According to r2SCAN, Sn-119 Mossbauer data on LaPtSn2 (#63) has a mean isomer shift against CaSnO3 or SnO2 of 1.87 mm/s.

According to r2SCAN+rVV10 with HSE06 band edges, Re on W's site in 2H-WSe2 (P63/mmc) (in the growth that favours it most) has a formation energy with Fermi level at valence band top (charge +1) of -0.01 eV, a formation energy with Fermi level at valence band top (charge 0) of 1.06 eV and a formation energy with Fermi level at valence band top (charge -1) of 2.45 eV.

At the PBEsol level, MnPd3Ni4 (#139) shows a bulk modulus of 198 GPa.

According to r2SCAN, Nb5Ga3 (#140) (remark: without LO-TO splitting) has a highest zone-center phonon frequency of 304 cm-1.

At the HSE06 with spin–orbit coupling level, free carriers (electrons) in BiInSe2 (#12) shows a Seebeck coefficient at 600 K (doping 1e+18 per cm³) of 29 μV/K, a Seebeck coefficient at 600 K (doping 1e+19 per cm³) of 27 μV/K and a Seebeck coefficient at 600 K (doping 1e+21 per cm³) of -29 μV/K.

According to r2SCAN with HSE06 band edges, Mg on Ge's site in Mg6GeO8 (Fm-3m) (remark: further charges may be stable) has a zero phonon line (electron capture at charge -1) of 3.38 eV, a relaxation energy (electron capture at charge -1) of 1.22 eV, a mean phonon energy (electron capture at charge -1) of 67 meV, a lower bound on the Huang Rhys factor (electron capture at charge -1) of 18.3, a classical barrier to nonradiative capture (electron capture at charge -1) of 0.95 eV and an emission peak if radiative (electron capture at charge -1) of 2.15 eV.

At the r2SCAN+U+rVV10 level, jokokuite (MnSO4·5H2O) shows a mean Bader charge (Mn) of 1.63 e, a mean Bader charge (H) of 0.64 e, a mean Bader charge (S) of 4.07 e and a mean Bader charge (O) of -1.34 e.

According to r2SCAN+rVV10, FrCmTe4 (#125) has an energy above hull of 0.0 meV/atom, a density of 7.09 g/cm³, a net moment of 0.00 μB per formula unit and a formation energy with spin-orbit coupling of -1.050 eV/atom.

According to r2SCAN shifted to the HSE06 gap, NaRa3RuO6 (#167) has an onset of direct absorption at 1 per μm of 2.89 eV, a calculated onset above band gap of 0.00 eV, an onset of direct absorption at 10 per μm of 2.96 eV, a direct absorption at 589 nm of 0.00 per μm and an efficiency of an ideal solar cell 0.5 μm thick by direct absorption of 4.5 %.

At the r2SCAN level, Co2RuGaC (#123) shows an interband ε2 (3 eV) of 13 and an interband ε2 (5 eV) of 13.

At the r2SCAN level, ScPt3/AlN(0001) shows an interface energy of 1.97 J/m².

At the rev-vdW-DF2 level, a (110) thin film of CaY2Ru (around 10 Å in thickness, indices relative to the ordered structure's axes, outermost Ca exchanged for Sr) shows a work function of 3.05 eV.

At the r2SCAN+rVV10 level, KCuTiBr6 (#5) shows an energy above hull of 55 meV/atom, a cohesive energy of 3.33 eV/atom and a density of 3.83 g/cm³.

At the PBEsol level, a (021)-oriented ZrNbNi6 surface (#25) (non-spin-polarized) shows a surface energy of 2.49 J/m2.

According to r2SCAN, ordered In0.5Al0.5N (#33) has a bulk modulus of 174 GPa.

According to r2SCAN+rVV10, CoPtNi2Si4 (Pm) has a density of states within about 0.2 eV of the Fermi level of 0.258 states/eV per atom.

According to HSE06, H_i in glassy Hf0.3333O0.6667 (mean value for the sites sampled) (remark: this method missed its lab check; a learned potential made the glass; only 1 of 11 sites gave a value) has a vertical level above valence band (charge 0 to +1) of 3.47 eV and a vertical level below conduction band (charge 0 to +1) of 2.29 eV.

At the r2SCAN level, ZrCo3Si2 (#12) shows a mean Bader basin volume (Zr) of 13.2 Å³, a mean Bader basin volume (Co) of 12.7 Å³ and a mean Bader basin volume (Si) of 12.8 Å³.

According to revPBE, filled skutterudite PrFe4P12 (remark: 4f moments left out) has a net magnetic moment of 0.00 μB/atom.

According to PBEsol, LiIn2NbO6 (#146) has a lowest optical phonon at the zone centre (negative if imaginary) of 113.1 cm⁻¹, a mean electronic relative permittivity of 4.756, a long-wavelength refractive index (mean over directions) of 2.181 and a birefringence (extraordinary less ordinary index) of -0.106.

At the r2SCAN+U level, MgCoTeO6 (#163) (T = 600 K) shows a lattice thermal conductivity (a) of 4.5 W/(m K), a lattice thermal conductivity (b) of 4.5 W/(m K) and a lattice thermal conductivity (c) of 2.5 W/(m K).

At the r2SCAN level, ScNbMn4 (#160) shows a field gradient Vzz (Sc) of -1.31 ×10²¹ V/m², a field gradient's asymmetry (Sc) of 0.00, a quadrupole coupling size (Sc) of 6.98 MHz, a highest NQR line (Sc) of 1.50 MHz, a field gradient Vzz (Nb) of -2.44 ×10²¹ V/m² and a field gradient's asymmetry (Nb) of 0.00.

At the HSE06 level, N migration by the vacancy mechanism in GaAs (F-43m) (zinc-blende, on As's site, paired with a vacancy of As, charge -1) (remark: The lowest form's or the saddle's largest moves, in the smaller cell and then in HSE06, add up to over 0.8 Å, so HSE06's value is less sure) shows a migration barrier (in all three dimensions) of 2.14 eV and a top of the highest hop in which the guest moves of 2.13 eV.

At the r2SCAN level, Hf2MnSi2 (#127) shows a states at the Fermi level of 0.42 per eV per atom.